Calculated properties

According to revPBE, Cd2SSe (space group P3m1) has a cell volume of 114.4 Å³ and a number of formula units Z of 1.
At the r2SCAN+rVV10 level, LaMoN3 (space group Pna21) shows a unit cell volume of 259.4 Å³ and a number of formula units Z of 4.
According to PET-OMAD-S (machine-learned potential), AsIn$_{4}$P$_{3}$ (space group R3m) has a unit-cell volume (hexagonal axes) of 626.2 Å³ and a number of formula units Z of 3.
At the DFT (PBE) level, Au$_{3}$Fe$_{2}$ (space group I4/mmm) shows a unit cell volume (Z = 2) of 157.7 Å³.
At the HSE12 level, CGe$_{6}$Pb$_{5}$ (space group Pm) shows a volume of the unit cell of 300.8 Å³ and a number of formula units Z of 1.
According to r2SCAN+D3(BJ)-ATM, Al$_{2}$Cu$_{2}$SeTe$_{3}$ (space group C2) has a conventional cell volume of 408.4 Å³, a number of atoms in the cell of 16 and a volume per atom of 25.53 Å³.
At the SevenNet-l3i5 (machine-learned potential) level, Al$_{3}$BGa$_{3}$Sb$_{7}$ (space group R3m) shows a unit cell volume (hexagonal axes) of 1176 Å³, a number of formula units Z of 3 and a volume per atom of 28.01 Å³.
According to r2SCAN meta-GGA, Al$_{2}$Fe$_{2}$Rh (space group I4/mmm) has a conventional cell volume of 127.4 Å³, a number of atoms in the cell of 10 and a volume per atom of 12.74 Å³.
At the DFT-LDA level, GeTa (space group P6$_{3}$/mmc) shows a volume of the conventional unit cell of 84.19 Å³ and a number of formula units Z of 2.
At the r2SCAN meta-GGA level, MnCrCo2Ge2 (space group C2/m) shows a volume of the unit cell (12 atoms) of 151.9 Å³.
According to r2SCANh, orthorhombic arsenic anhydride has a cell volume of 339.1 Å³ and a number of formula units Z of 4.
At the MACE-MPA-0+D3(BJ) (machine-learned potential) level, Ag$_{6}$CuLiO$_{4}$ (space group C2) shows a cell volume of 337.9 Å³ and a number of formula units Z of 2.
According to r2SCAN meta-GGA, Cu5As2 (space group R-3m) has a cell volume (hexagonal axes, 21 atoms) of 327.8 Å³.
At the DFT (PBEsol) level, As$_{4}$Fe$_{2}$Hf$_{7}$Ni$_{2}$Zr (space group Cm) shows a unit cell volume (32 atoms) of 538.2 Å³.
According to PET-OMAD-S+D3(BJ) (machine-learned potential), HfO$_{5}$W (space group I4mm) has a unit-cell volume (14 atoms) of 266.1 Å³.
At the DFT (PBEsol) level, β-NaS (space group P63/mmc) shows a unit-cell volume of 172.6 Å³ and a number of atoms in the cell of 8.